Computed values

lead mercury selenide (Pb3HgSe4) (Pm) was studied in PBEsol, where its unit cell volume equals 262.6 Å³ and its number of atoms in the cell equals 8.